Simulation summary

TaPd$_8$ (space group #139) by r2SCAN (remark: metallic, and in good metals electrons carry most of the heat) -> Pugh's ratio B/G 2.96, longitudinal acoustic velocity 4.78 km s⁻¹, transverse wave speed c$_T$ 2.31 km s⁻¹, mean sound velocity v$_m$ 2.59 km s⁻¹, characteristic Debye temperature Θ 313 K, glass limit of κ$_{lat}$ 0.86 W/mK
Sc$_3$Zr$_3$RhTe$_2$ (space group #189) by r2SCAN -> resistivity × MFP, worst axis 50.8 ×10⁻¹⁶ Ω m²
MgZn$_2$Ga (space group #123) by r2SCAN -> avg. Bader vol. (Mg) 5.9 Å3, avg. Bader vol. (Zn) 18.8 Å3, avg. Bader vol. (Ga) 21.5 Å3
Ba$_2$Ti$_4$O$_9$F$_2$ (space group #12) by r2SCAN -> avg. Bader vol. (Ba) 21.9 Å3, avg. Bader vol. (Ti) 7.0 Å3, avg. Bader vol. (O) 13.3 Å3, avg. Bader vol. (F) 12.8 Å3
CaLa$_2$YBi$_4$ (space group #10) by r2SCAN+rVV10 -> Re ε$_r$ at 633 nm wavelength 5.4, imaginary relative permittivity (2nk) at 633 nm 8.2
SrLu2O4 (space group Fd-3m), at 600 K by r2SCAN -> force from third-order IFCs as % of that from second-order IFCs at classical thermal displacements 22, Γ$_{4ph}$ as a percentage of Γ$_{total}$ for heat-carrying phonons 7, tunnelling contribution as a percentage of thermal conductivity 9
Li$_2$PdF$_4$ (space group #14) by r2SCAN -> ΔE$_f$ -2.39 eV/atom
alpha-Bi$_2$O$_2$(SeO$_3$), Er on the Bi site (Er$_{Bi}$), Wyckoff position 8d at (0.11, 0.09, 0.47), chemical potential limit that minimizes the defect formation energy by r2SCAN+rVV10 with HSE06 band edges -> defect formation energy of the +3 charge state for E$_F$ at the valence band edge -1.84 eV, defect formation energy of the 0 charge state for E$_F$ at the valence band edge -0.01 eV
VRe (space group #221) by LAK -> atomic volume 14.2 Å^3/atom
Zn$_2$InSbN$_4$ (space group #82) by r2SCAN -> atomic volume 13.5 Å^3/atom
La$_2$FeSn (space group #160) by PBEsol (remark: not the ground state) -> calculated electronic band gap 0.00 eV
ScMoB2 (space group Amm2), (001) surface by the study of adsorption in BEEF-vdW (on RPBE's structures) -> BEEF-vdW ensemble uncertainty in the O adsorption energy 0.31 eV
Fe5Al3B2 (space group P4/mbm) by r2SCAN -> incompressibility 153 GPa
BaAg$_2$SiTe$_2$Se$_2$ (space group #5), electrons in the conduction band by HSE06 + SOC -> max. power factor/τ (T = 300 K) 3.5 ×10¹⁰ W/(m K² s), max. power factor/τ (T = 600 K) 13 ×10¹⁰ W/(m K² s), max. power factor/τ (T = 900 K) 22 ×10¹⁰ W/(m K² s)
Ti$_2$W$_2$Mn (space group #139) by r2SCAN -> local magnetic moment on Ti -0.48 μ_B, local magnetic moment on W 0.04 μ_B, local magnetic moment on Mn 3.03 μ_B
FrAsS3 (space group Immm) by r2SCAN+rVV10 -> 4s orbital population per As atom (occupied states) 1.4, As 4s-band center vs. VBM (occupied states) -12.68 eV, 4p orbital population per As atom (occupied states) 2.8, 3p orbital population per S atom (occupied states) 4.6, S 3p-band center vs. VBM (occupied states) -1.70 eV
Pd3Al (space group I4/mcm) by r2SCAN -> EFG V$_{zz}$ (Al) -1.44 ×10²¹ V/m², EFG asymmetry (Al) 0.00, magnitude of e²qQ/h at the Al site 5.11 MHz, highest zero-field quadrupole resonance frequency of the Al nuclei 1.53 MHz
amorphous Zr77Ge5Te18 oxide by r2SCAN+rVV10 (remark: a learned potential made the glass) -> vibrational specific heat (harmonic, T = 500 K) 0.519 J/(g K), vibrational specific heat (harmonic, T = 600 K) 0.537 J/(g K)
Sr$_2$ScInTe$_5$ (space group #36) by r2SCAN+rVV10 -> EFG V$_{zz}$ (Sc) 0.60 ×10²¹ V/m², EFG asymmetry (Sc) 0.48, magnitude of e²qQ/h at the Sc site 3.20 MHz, highest zero-field quadrupole resonance frequency of the Sc nuclei 0.668 MHz, EFG V$_{zz}$ (In) 9.50 ×10²¹ V/m², EFG asymmetry (In) 0.84
C$_{11}$H$_{20}$Cl$_2$GeN$_2$ (space group #9) by r2SCAN+rVV10 -> energy above the convex hull 133 meV/atom, energy of cohesion 4.31 eV/atom, crystal density 1.54 g/cm3
CsRb$_2$CdH$_5$ (space group #140), antisite Cd on the Rb sublattice (Cd$_{Rb}$), host decomposition products as atomic reservoirs by r2SCAN with HSE06 band edges -> defect formation energy of the +1 charge state for E$_F$ at the valence band edge -0.59 eV, defect formation energy of the 0 charge state for E$_F$ at the valence band edge 2.14 eV, defect formation energy of the -1 charge state for E$_F$ at the valence band edge 4.08 eV
MnFe$_4$Co$_2$Pd (space group #123) by r2SCAN -> atomic volume 12.4 Å^3/atom
Sc$_4$S (space group #166) by PET-MAD-S 1.6 (machine-learned potential) -> elastic constant C$_{44}$ 22.23 GPa, ν$_{VRH}$ 0.291, isotropic aggregate V$_P$ 5.804 km s⁻¹, polycrystalline transverse sound velocity 3.149 km s⁻¹, Debye temperature Θ$_D$ from the average sound velocity 368.9 K
Na$_{14}$Ba$_{14}$CaN$_6$ (space group #225) by r2SCAN -> EFG V$_{zz}$ (Ca) 0.00 ×10²¹ V/m², EFG V$_{zz}$ (N) -1.93 ×10²¹ V/m², EFG asymmetry (N) 0.00, magnitude of e²qQ/h at the N site 0.953 MHz, highest zero-field quadrupole resonance frequency of the N nuclei 0.715 MHz
ThO$_2$ (space group #225) by r2SCAN -> average Th Bader charge 2.77 e, average O Bader charge -1.39 e
FeAs4 (space group C2221), Ge on As's site, site 8c at 0.22 0.48 0.7 by r2SCAN with HSE06 band edges -> E(0/−1) - E$_{VBM}$ 0.02 eV, E$_{CBM}$ - E(0/−1) 1.48 eV
B$_2$CS (space group #122), B vacancy (V$_{B}$) by r2SCAN with HSE06 band edges -> E$_{ZPL}$ (electron capture, initial charge 0) 1.56 eV, relaxation energy E$_{rel}$ (electron capture, initial charge 0) 0.12 eV, peak emission energy E$_{em}$ for electron capture at charge 0 (if radiative) 1.44 eV, emission bandwidth at 300 K for electron capture by a center of charge 0 0.19 eV
AgSnSe (space group #14) by r2SCAN+rVV10 -> average Ag Bader charge 0.05 e, average Sn Bader charge 0.68 e, average Se Bader charge -0.73 e
Ag4Ga3Al (space group C2/m) by r2SCAN -> resistivity × MFP, worst axis 12.7 ×10⁻¹⁶ Ω m²
rutile SnO$_2$, Sb–F defect pair (Sb$_{Sn}$–F$_{O}$) by PBE0 -> binding energy (positive = bound) for (F$_{O}$-Sb$_{Sn}$)$^{+2}$ from F$_{O}^{+1}$ + Sb$_{Sn}^{+1}$ -0.62 eV
Zr$_4$Ti$_2$TaBi (space group #38) by PBEsol -> density of states within about 0.2 eV of the Fermi energy 1.209 states/eV per atom, shear modulus (VRH average) 25.56 GPa, Hill-averaged Young's modulus 71.23 GPa, ν$_{VRH}$ 0.394, isotropic aggregate V$_P$ 4.102 km s⁻¹, polycrystalline transverse sound velocity 1.718 km s⁻¹
HfMnRh$_2$ (space group #225) by r2SCAN -> incompressibility 188 GPa